PET-OMat-S (machine-learned potential) predicts that Cd₃MgCu₂O₆ (P31m) has a unit-cell volume of 172.8 Å³, a number of formula units Z of 1 and a volume per atom of 14.40 Å³.
PET-OMat-S (machine-learned potential) gives PbGe₃ (P6̄m2) a unit-cell volume (Z = 2) of 228.0 Å³.
HSE06 hybrid DFT predicts that Cu₂CdGeS₂Se₂ (Fmm2) has a unit-cell volume of 694.1 Å³, a number of formula units Z of 4 and a volume per atom of 21.69 Å³.
r2SCAN+rVV10 gives BiSbSe₄ (C2/m) a unit-cell volume (Z = 4) of 658.6 Å³.
r2SCAN+U gives SrMnO₂I (Cmcm) a unit-cell volume of 431.2 Å³ and a number of formula units Z of 4.
r2SCAN+rVV10 predicts that Rb₃Au₄ (R3̄m) has a unit-cell volume (hexagonal axes) of 624.3 Å³, a number of formula units Z of 3 and a volume per atom of 29.73 Å³.
r2SCAN-L gives MgScPtAg (F4̄3m) a unit-cell volume of 283.7 Å³ and a number of formula units Z of 4.
r2SCAN+rVV10 predicts that K₂GaSbBr₆ (R3) has a unit-cell volume (hexagonal axes) of 1039 Å³ and a number of formula units Z of 3.
HSE06 hybrid DFT predicts that TaCu (P2₁/m) has a unit-cell volume of 60.06 Å³ and a number of formula units Z of 2.
HSE06 hybrid DFT gives AgGa₃As₂Se₂ (P4̄m2) a unit-cell volume (Z = 1) of 192.0 Å³.
HSE06 hybrid DFT gives Li2TlAsSe4 (I-42m) a unit-cell volume of 413.8 Å³ and a number of atoms in the cell of 16.
PBE+U gives Ba₅Co₂Cr₃O₁₄ (P1) a unit-cell volume (24 atoms) of 356.2 Å³ and a volume per atom of 14.84 Å³.
MACE-MPA-0 (machine-learned potential) gives MgHg₅Se₆ (R32) a unit-cell volume (hexagonal axes) of 1090 Å³ and a number of formula units Z of 3.
DFT (PBEsol) gives InSeO3H (P-1) a unit-cell volume of 160.4 Å³, a number of atoms in the cell of 12 and a volume per atom of 13.37 Å³.
r2SCAN meta-GGA gives CaCuIn₂ (Cmcm) a unit-cell volume of 354.0 Å³ and a number of atoms in the cell of 16.
r2SCAN meta-GGA predicts that Tl₃TaS₄ (I4̄3m) has a unit-cell volume of 464.7 Å³ and a number of formula units Z of 2.